{"compound": "LiHg2AlS4", "space_group": "I-4", "method": "r2SCAN", "energy spacing of the two uppermost valence bands [eV]": 0.00}
{"compound": "CsAgI2", "space_group": "I4/mcm", "method": "r²SCAN+rVV10", "energy spacing of the two uppermost valence bands [eV]": 0.00}
{"compound": "YCuMo2O8", "space_group": "P1", "method": "r2SCAN", "energy spacing of the two uppermost valence bands [eV]": 0.65}
{"compound": "Cs2NaCo(CN)6", "space_group": "P21/c", "method": "r2SCAN", "energy spacing of the two uppermost valence bands [eV]": 0.00}
{"compound": "Ba3Al2S6", "space_group": "C2/c", "method": "r²SCAN+rVV10", "energy spacing of the two uppermost valence bands [eV]": 0.11}
{"compound": "C6H2CdN2O4", "space_group": "P21/c", "method": "r²SCAN+rVV10", "energy spacing of the two uppermost valence bands [eV]": 0.08}
{"compound": "BiAsS3", "space_group": "Pnma", "method": "r²SCAN+rVV10", "energy spacing of the two uppermost valence bands [eV]": 0.05}
{"compound": "Na2Y2HfS6", "space_group": "C2/m", "method": "r2SCAN", "energy spacing of the two uppermost valence bands [eV]": 0.00}
{"compound": "C2H6PONSCl2", "space_group": "P-1", "method": "r²SCAN+rVV10", "energy spacing of the two uppermost valence bands [eV]": 0.05}
{"compound": "Cs4HgSb2", "space_group": "R-3m", "method": "r²SCAN+rVV10", "energy spacing of the two uppermost valence bands [eV]": 0.23}
{"compound": "LaAc5P6", "space_group": "C2/m", "method": "r²SCAN+rVV10", "energy spacing of the two uppermost valence bands [eV]": 0.00}
{"compound": "TeSe3O", "space_group": "P1", "method": "r²SCAN+rVV10", "energy spacing of the two uppermost valence bands [eV]": 0.61}
{"compound": "RbTaSBr4", "space_group": "C2", "method": "r²SCAN+rVV10", "energy spacing of the two uppermost valence bands [eV]": 0.02}
{"compound": "Ba3P2", "space_group": "P-3m1", "method": "r²SCAN+rVV10", "energy spacing of the two uppermost valence bands [eV]": 0.79}
{"compound": "Ba2TeS4", "space_group": "P2_1/m", "method": "r²SCAN+rVV10", "energy spacing of the two uppermost valence bands [eV]": 0.00}
{"compound": "InNbCl6", "space_group": "C2/m", "method": "r²SCAN+rVV10", "energy spacing of the two uppermost valence bands [eV]": 0.67}